Computed values

Crystal; Symmetry; Functional; Remark; Result
MnFeCo3Pd3; R-3m; WC; another spin order may be lower; net magnetic moment 12.24 μB/formula unit
BaTa4O6; P4/mmm; r²SCAN; -; total magnetic moment 0.00 μB per formula unit
MgAgAs-type NiErSb; -; r²SCAN; 4f moments left out; total magnetic moment per formula unit 0.00 μB
Hf3Ru2Sn2; I4/mmm; r²SCAN; -; magnetic moment 0.00 μB/formula unit
TaCsO₃; R3̄; HSE; -; magnetic moment per formula unit 0.00 μB
NiCrO₅P; C2/c; r2SCAN+U; -; magnetic moment 1.00 μB per formula unit
cubic perovskite FeBaO₃; -; OFR2; -; total magnetic moment 3.5 μB/formula unit
GaMnLa; P4/nmm; GGA-PBEsol; other calculations of this phase find no net moment; net magnetic moment 2.45 μB per formula unit
anti-PbCl2-type Rb₂S; -; r²SCAN; -; net magnetic moment 0.00 μB/formula unit
Rb₆O₂Te; Fm3̄m; r²SCAN; -; magnetic moment 0.00 μB/formula unit
WVNbHfO₈; Pmmm; r²SCAN; another spin order may be lower; total magnetic moment 2.63 μB per formula unit
Al₄Au₂Rh₃; I4/mmm; r²SCAN; -; net moment per formula unit 0.00 μB
AuSCl; P-1; HSE06+D3; -; total magnetic moment per formula unit 0.00 μB
K₂H; P3̄m1; r²SCAN; -; magnetic moment 0.00 μB/formula unit
2H-TaLiSe₂; -; r²SCAN; -; net moment 0.00 μB/formula unit
CoNiSiO₄; Imma; r2SCAN+U; -; net moment 0.00 μB/formula unit
Zr14O3N13; Pm; GGA-PBEsol; -; magnetic moment 0.00 μB/formula unit
Re₂VBa₄O₁₂; R3̄m; r²SCAN; another spin order may be lower; magnetic moment 3.00 μB/formula unit
Ag₂SiF₆; C2/m; r²SCAN; -; net moment per formula unit 0.00 μB
MnGaCrO5; Cc; r2SCAN+U; -; total magnetic moment per formula unit 0.00 μB
Cs4CaP; P4/nmm; r²SCAN; the magnetic order is undecided; total spin moment 0.40 μB/formula unit
Ti₂LuKO₆; R3; r2SCAN+U; -; net moment per formula unit 0.00 μB
ZrTiPbO2; Cmcm; HSE12s; "doubtful: the cell isn't fully relaxed; another spin order may be lower"; magnetic moment 1.19 μB/formula unit
FeCd₂OCl₅; C2/m; r2SCAN+U; -; net moment 0.00 μB/formula unit